LaGd2Al3Te6 (P1, no. 1) by r2SCAN → unit cell volume 337.3 Å³, number of atoms in the cell 12
Ba5MgSc2Mo2O15 (Immm, no. 71) by HSE06 → unit-cell volume 1358 Å³, number of atoms in the cell 100, volume per atom 13.58 Å³
Mn3Si (P4/mmm, no. 123) by LDA → unit-cell volume 41.27 Å³, number of atoms in the cell 4
YPd (P213) by r2SCAN → volume of the unit cell 182.6 Å³, number of formula units Z 4
CsHgN3O6 (R3, no. 146) by HSE06 → unit cell volume (hexagonal axes, Z = 3) 524.5 Å³
Na15MgRh8F48 (P312) by r2SCAN → unit cell volume 936.7 Å³, number of formula units Z 1
MnNb3N4 (Pm-3m) by r2SCAN → conventional cell volume (Z = 1) 84.32 Å³, volume per atom 10.54 Å³
Sr2CaNBi (P4/mmm, no. 123) by r2SCAN → cell volume (Z = 1) 134.7 Å³
WO3 (Amm2, no. 38) by LDA → cell volume (8 atoms) 108.6 Å³
LaIn3O6 (P-3m1, no. 164) by r2SCAN → cell volume 146.4 Å³, number of atoms in the cell 10
MgPb2S2Se (I4/mmm, no. 139) by PET-OMAD-S (machine-learned potential) → conventional cell volume (Z = 2) 288.7 Å³
YMoN3 (Pmc21) by r2SCAN+D3(BJ) → unit cell volume (Z = 2) 128.5 Å³
Ca2Zn4SiGe3 (Amm2) by PBEsol (remark: doubtful: it relaxed to a cell whose proportions differ from the given one's by over 8%) → conventional cell volume 369.8 Å³, number of formula units Z 2
Zr2Ag3Ge (Pmm2) by HSE12s → conventional cell volume 111.5 Å³, number of atoms in the cell 6
YInSe2S (Cc) by SevenNet-0 (machine-learned potential) → unit-cell volume 542.0 Å³, number of atoms in the cell 20
K2PbSnSb2 (P3m1, no. 156) by LDA → unit-cell volume 207.1 Å³, number of atoms in the cell 6, volume per atom 34.52 Å³